Calculated properties

cubic AuSn3Ta12 in Fm-3
functional: SG4
unit cell volume (64 atoms): 1155 Å³
volume per atom: 18.05 Å³

monoclinic Sr3I5Br in P2/m
functional: r²SCAN+rVV10
unit cell volume: 810.7 Å³
number of formula units Z: 2